BaHF (space group Pnma, orthorhombic) / r2SCAN / average volume per atom: 19 Å³/atom